Calculations on Th2N2Se (space group P-3m1) (+2% uniaxial strain along [1-100]) with AK13 yield an ε_∞ (isotropic average) of 7.106 and a n_avg (long-wavelength limit, mean over directions) of 2.666.

Calculations on high-temperature BaGeO₃ with DFT (PBEsol) yield an ε_∞ (isotropic average) of 3.348 and a n_avg (long-wavelength limit, mean over directions) of 1.830. Experimentally, BaGeO3 (hexagonal) has a refractive index of 1.726 (at 589 nm, greatest principal value).